Simulation summary

| compound | space group | method | remark | result |
|---|---|---|---|---|
| tetragonal NiCo₂Ge | P4/mmm, tetragonal | r2SCAN | other calculations of this phase find no net moment | total spin moment 2.96 μB/formula unit |
| Ag2InAlO4 | P3 | r2SCAN | - | net magnetic moment 0.00 μB per formula unit |
| tetragonal InCdKSb₂ | I4̄m2, tetragonal | r2SCAN+rVV10 | - | total magnetization 0.00 μB per formula unit |
| hexagonal Sc₂AuAgO₄ | P6̄m2, hexagonal | r2SCAN | - | net magnetic moment 0.00 μB/formula unit |
| Cr3O4 | I41/amd | r2SCAN+U | - | total spin moment per formula unit 0.00 μB |
| orthorhombic UAg₃Cl₈ | C222, orthorhombic | r2SCAN+U | - | magnetic moment 0.00 μB/formula unit |
| Ti2Co3Ga | P-3m1 | r2SCAN | - | net magnetic moment 2.00 μB per formula unit |
| orthorhombic CuCo₃La₄ | Pmm2, orthorhombic | r2SCAN | - | M_tot per f.u. 0.00 μ_B |
| tetragonal In₂Ir₅MgB₂ | P4/mbm, tetragonal | r2SCAN | - | magnetic moment per formula unit 0.00 μB |
| orthorhombic CuSi₃ | Imma, orthorhombic | r2SCAN | - | magnetic moment 0.00 μB/formula unit |
| Zr(SO4)2 | P-3m1 | r2SCAN+D4 | - | net moment per formula unit 0.00 μB |
| TiFe3Ge8 | C222 | PBEsol | another spin order may be lower | total magnetic moment 2.27 μB/formula unit |
| V3Cr3B8 | Pmm2 | PBE | - | magnetic moment 0.00 μB per formula unit |
| tetragonal Bi₂Ni₂ScLa | P4̄m2, tetragonal | r2SCAN | - | magnetic moment 0.00 μB/formula unit |
| rhombohedral Ti₃MnSe₆ | R3̄, rhombohedral | r2SCAN | - | magnetic moment 3.01 μB per formula unit |
| tetragonal SrTa₂O₆ (strontium metatantalate) | P4/mmm, tetragonal | r2SCAN | - | net magnetic moment 0.00 μB/formula unit |